{"compound": "α-quartz-type AlPO₄", "method": "SevenNet-0 (machine-learned potential)", "unit-cell volume [Å³]": 247.9, "number of formula units Z": 3}